First-principles data

With r2SCAN+rVV10, we obtain for HfSn2S4 in No. 55 a conventional cell volume (14 atoms) of 366.4 Å³.
With r²SCAN, we obtain for Ni2Ir in No. 63 a conventional cell volume of 145.2 Å³ and a number of atoms in the cell of 12.